DFT results

Ca3MgO4 (space group Cmmm, no. 65), calculated at 300 K by DFT-r2SCAN -> lattice thermal conductivity (a) 7.4 W/(m K), lattice thermal conductivity (b) 6.6 W/(m K), lattice thermal conductivity (c) 7.4 W/(m K)